Mg2Ca6Ba (P4/mmm, tetragonal) | r2SCAN meta-GGA | per-atom electron population of the occupied Ba(5p) states 6.0 | DOS-weighted average of E − EF over occupied Ba 5p states -14.54 eV
Ca2GaSbO6 (P21/c) | r2SCAN meta-GGA | per-atom electron population of the occupied Ga(4s) states 0.5 | barycentre of the filled part of the Ga 4s band referenced to the valence band edge Ev -6.14 eV | per-atom electron population of the occupied Ga(4p) states 0.8 | barycentre of the filled part of the Ga 4p band referenced to the valence band edge Ev -3.63 eV | per-atom electron population of the occupied Sb(5s) states 0.7 | barycentre of the filled part of the Sb 5s band referenced to the valence band edge Ev -7.67 eV
Mn2EuSb2 (P-3m1, trigonal) | r2SCAN+rVV10 | per-atom electron population of the occupied Eu(5d) states 1.6 | per-atom electron population of the occupied Eu(4f) states 6.9 | DOS-weighted average of E − EF over occupied Eu 4f states -0.34 eV | per-atom electron population of the occupied Mn(3d) states 5.4 | DOS-weighted average of E − EF over occupied Mn 3d states -3.95 eV | per-atom electron population of the occupied Sb(5s) states 1.6
ScAu4Zn6 (P-6m2) | r2SCAN meta-GGA | per-atom electron population of the occupied Sc(3d) states 2.0 | DOS-weighted average of E − EF over occupied Sc 3d states -1.98 eV | per-atom electron population of the occupied Au(5d) states 9.8 | DOS-weighted average of E − EF over occupied Au 5d states -5.22 eV | per-atom electron population of the occupied Zn(3d) states 10 | DOS-weighted average of E − EF over occupied Zn 3d states -7.63 eV
Mn2NpSi2 (I4/mmm, tetragonal) | r2SCAN meta-GGA | per-atom electron population of the occupied Si(3p) states 3.1 | DOS-weighted average of E − EF over occupied Si 3p states -3.21 eV
Ni2SrP4 (Fddd, orthorhombic) | r2SCAN meta-GGA | per-atom electron population of the occupied Ni(3d) states 8.9 | DOS-weighted average of E − EF over occupied Ni 3d states -2.46 eV | per-atom electron population of the occupied P(3p) states 3.7 | DOS-weighted average of E − EF over occupied P 3p states -4.66 eV
CeBa2PoO6 (R-3, rhombohedral) | r2SCAN meta-GGA | per-atom electron population of the occupied Ba(5p) states 5.9 | barycentre of the filled part of the Ba 5p band referenced to the valence band edge Ev -11.96 eV | per-atom electron population of the occupied Ce(5d) states 1.5 | barycentre of the filled part of the Ce 5d band referenced to the valence band edge Ev -3.39 eV | per-atom electron population of the occupied Ce(4f) states 0.9 | barycentre of the filled part of the Ce 4f band referenced to the valence band edge Ev -1.89 eV
AgPdLa6 (I4/mmm, tetragonal) | r2SCAN meta-GGA | per-atom electron population of the occupied Ag(4d) states 9.7 | DOS-weighted average of E − EF over occupied Ag 4d states -5.27 eV
Rb2Po5 (C2/m, monoclinic) | r2SCAN+rVV10 | per-atom electron population of the occupied Rb(4p) states 6.0 | DOS-weighted average of E − EF over occupied Rb 4p states -11.75 eV | per-atom electron population of the occupied Po(6p) states 4.3 | DOS-weighted average of E − EF over occupied Po 6p states -2.42 eV
V2FeCuO7 (C2, monoclinic) | r2SCAN+U | per-atom electron population of the occupied Cu(3d) states 9.6 | barycentre of the filled part of the Cu 3d band referenced to the valence band edge Ev -0.92 eV | per-atom electron population of the occupied Fe(3d) states 5.6 | barycentre of the filled part of the Fe 3d band referenced to the valence band edge Ev -7.52 eV | per-atom electron population of the occupied V(3d) states 2.9 | barycentre of the filled part of the V 3d band referenced to the valence band edge Ev -5.37 eV
Pt2ZnAl (P4/mmm) | r2SCAN meta-GGA | per-atom electron population of the occupied Pt(5d) states 9.1 | DOS-weighted average of E − EF over occupied Pt 5d states -4.25 eV | per-atom electron population of the occupied Zn(3d) states 10 | DOS-weighted average of E − EF over occupied Zn 3d states -7.97 eV | per-atom electron population of the occupied Al(3p) states 2.4 | DOS-weighted average of E − EF over occupied Al 3p states -5.22 eV
AlZrPd2 (R-3m, rhombohedral) | r2SCAN meta-GGA | per-atom electron population of the occupied Pd(4d) states 9.2 | DOS-weighted average of E − EF over occupied Pd 4d states -3.81 eV | per-atom electron population of the occupied Zr(4d) states 2.9 | DOS-weighted average of E − EF over occupied Zr 4d states -2.87 eV | per-atom electron population of the occupied Al(3p) states 2.4 | DOS-weighted average of E − EF over occupied Al 3p states -3.11 eV
CdBeTe2 (P-4m2) | r2SCAN+rVV10 | per-atom electron population of the occupied Cd(4d) states 10 | barycentre of the filled part of the Cd 4d band referenced to the valence band edge Ev -8.58 eV | per-atom electron population of the occupied Te(5s) states 1.6 | barycentre of the filled part of the Te 5s band referenced to the valence band edge Ev -11.22 eV | per-atom electron population of the occupied Te(5p) states 4.6 | barycentre of the filled part of the Te 5p band referenced to the valence band edge Ev -2.57 eV
NpFeRb2O6 (Fm-3m, cubic) | r2SCAN+U | per-atom electron population of the occupied Rb(4p) states 5.9 | barycentre of the filled part of the Rb 4p band referenced to the valence band edge Ev -8.44 eV | per-atom electron population of the occupied Fe(3d) states 5.6 | barycentre of the filled part of the Fe 3d band referenced to the valence band edge Ev -6.01 eV | per-atom electron population of the occupied Np(6d) states 1.8 | barycentre of the filled part of the Np 6d band referenced to the valence band edge Ev -3.28 eV
CuRh5Y2Si2 (P4/mbm, tetragonal) | r2SCAN meta-GGA | per-atom electron population of the occupied Si(3p) states 2.7 | DOS-weighted average of E − EF over occupied Si 3p states -4.31 eV
Pd2La2GeAs (P-6m2, hexagonal) | r2SCAN meta-GGA | per-atom electron population of the occupied Ge(4s) states 1.4 | DOS-weighted average of E − EF over occupied Ge 4s states -8.29 eV | per-atom electron population of the occupied Ge(4p) states 3.1 | DOS-weighted average of E − EF over occupied Ge 4p states -1.93 eV | per-atom electron population of the occupied As(4s) states 1.5 | DOS-weighted average of E − EF over occupied As 4s states -10.98 eV
SnZn5Ti2 (Pbam, orthorhombic) | r2SCAN meta-GGA | per-atom electron population of the occupied Sn(5p) states 3.6 | DOS-weighted average of E − EF over occupied Sn 5p states -3.71 eV
GaAuCuTi (F-43m, cubic) | r2SCAN meta-GGA | per-atom electron population of the occupied Ga(4s) states 1.4 | DOS-weighted average of E − EF over occupied Ga 4s states -7.04 eV | per-atom electron population of the occupied Ga(4p) states 2.7 | DOS-weighted average of E − EF over occupied Ga 4p states -3.70 eV
MgScLa2 (P4/mmm, tetragonal) | r2SCAN meta-GGA | per-atom electron population of the occupied La(5d) states 2.7 | DOS-weighted average of E − EF over occupied La 5d states -1.09 eV | per-atom electron population of the occupied La(4f) states 0.1 | DOS-weighted average of E − EF over occupied La 4f states -0.58 eV | per-atom electron population of the occupied Sc(3d) states 1.6 | DOS-weighted average of E − EF over occupied Sc 3d states -0.80 eV
Y3MnGa12 (P4/mmm) | r2SCAN meta-GGA | per-atom electron population of the occupied Y(4d) states 2.4 | DOS-weighted average of E − EF over occupied Y 4d states -2.71 eV | per-atom electron population of the occupied Mn(3d) states 5.6 | DOS-weighted average of E − EF over occupied Mn 3d states -3.17 eV | per-atom electron population of the occupied Ga(4s) states 1.1 | DOS-weighted average of E − EF over occupied Ga 4s states -6.13 eV
Al3GaZn (P2_1/m, monoclinic) | r2SCAN meta-GGA | per-atom electron population of the occupied Zn(3d) states 9.9 | DOS-weighted average of E − EF over occupied Zn 3d states -7.97 eV | per-atom electron population of the occupied Ga(4s) states 1.2 | DOS-weighted average of E − EF over occupied Ga 4s states -5.78 eV | per-atom electron population of the occupied Ga(4p) states 2.2 | DOS-weighted average of E − EF over occupied Ga 4p states -4.18 eV
C36H20F8N4O8 (P-1) | r2SCAN+rVV10 | per-atom electron population of the occupied C(2p) states 2.5 | barycentre of the filled part of the C 2p band referenced to the valence band edge Ev -5.29 eV | per-atom electron population of the occupied H(1s) states 0.6 | barycentre of the filled part of the H 1s band referenced to the valence band edge Ev -6.32 eV | per-atom electron population of the occupied O(2p) states 4.7 | barycentre of the filled part of the O 2p band referenced to the valence band edge Ev -2.89 eV
Co2F5 (Cc, monoclinic) | r2SCAN+U | per-atom electron population of the occupied Co(3d) states 6.9 | barycentre of the filled part of the Co 3d band referenced to the valence band edge Ev -3.84 eV | per-atom electron population of the occupied F(2p) states 5.7 | barycentre of the filled part of the F 2p band referenced to the valence band edge Ev -3.81 eV
Y2As4O9 (P-1) | r2SCAN meta-GGA | per-atom electron population of the occupied Y(4d) states 1.1 | barycentre of the filled part of the Y 4d band referenced to the valence band edge Ev -3.50 eV | per-atom electron population of the occupied As(4s) states 1.3 | barycentre of the filled part of the As 4s band referenced to the valence band edge Ev -6.98 eV | per-atom electron population of the occupied As(4p) states 1.8 | barycentre of the filled part of the As 4p band referenced to the valence band edge Ev -3.87 eV